Calculated properties

lanthanum gadolinium oxide (LaGdO₃) (R3c) by r2SCAN -> theoretical band gap 4.42 eV
thallium borohydride (TlBH₄) (P4/nmm) by r2SCAN+rVV10 -> net moment 0.00 μB/atom
AgCrTiS₄ (P2/m) by r2SCAN+rVV10 -> net moment 0.00 μB/atom
LiTiRuO4 (Imm2) by HSE06 -> theoretical band gap 1.79 eV
chalcopyrite AGS (I-42d) by r2SCAN+rVV10 -> density 4.73 g/cm³, energy above competing phases -61 meV/atom, cohesive energy 3.71 eV/atom; vs measured: density = 4.58 g/cm³
CaAlSiH (P3m1) by PET-MAD-S 1.6 (machine-learned potential) -> volume 17.4 Å³/atom
Ti₂I₃Cl₃ (Cm) by r2SCAN+U -> density 3.60 g/cm³, energy above competing phases 30 meV/atom
titanium trialuminide (TiAl₃) (I4/mmm) by r2SCAN -> phonon-limited resistivity at 300 K 13.8 μΩ cm; vs measured: TiAl3 (phase not stated): resistivity = 16.5 μΩ cm (fused sample)
TiPdCu4 (F-43m) by r2SCAN -> density 8.89 g/cm³, cohesive energy 4.27 eV/atom, states at Fermi level 0.328 per eV per atom
otavite (CdCO3) (R-3c) by HSE06 -> static permittivity 9.5
Sc₃C₂Cl (P-3m1) by r2SCAN+rVV10 -> net moment 0.00 μB/atom
NaZnB₂O₄F (P2₁) by r2SCAN+rVV10 -> density 3.21 g/cm³, energy above competing phases 154 meV/atom, cohesive energy 5.45 eV/atom